Crystal, Space group, Case, Theory, Result
BaTiN2, P4/nmm, "neutral Ti vacancy, 32-atom cell", r2SCAN+D3(BJ), cell spin magnetic moment 4 Bohr magnetons; maximum spin magnetic moment on a single atom 0.979 Bohr magnetons
K2 La1 S4 Y1, "P2/m, no. 10", -, r2SCAN+rVV10, formation energy -2.19 eV atom⁻¹
Ag2CdSnSeS3, Cm, -, HSE06 with spin–orbit coupling, undoped Seebeck coefficient at 600 K -633 uV/K; undoped Seebeck coefficient at 900 K -428 uV/K
HgZnS2, Cm, -, HSE06 with spin–orbit coupling, undoped Seebeck coefficient at 900 K -571 uV/K